Simulation summary

Li4MgSb [#191] by PBEsol → volume 18.3 Å³ per atom
KAuO [#63] by r²SCAN+rVV10 → calculated least direct gap 2.33 eV
Ca center in Al10Ga26N36 by VASP (PBE+U) → level above the valence edge 0.9006 eV, log10 of the hole capture coefficient -6.26 cm³/s, luminescence energy 2.44 eV, radiative electron capture coefficient 0.185 10⁻¹³ cm³/s
SrNdNi2 [#160] by r2SCAN (remark: 4f moments left out; the magnetic order is undecided) → magnetic moment 0.01 μB per atom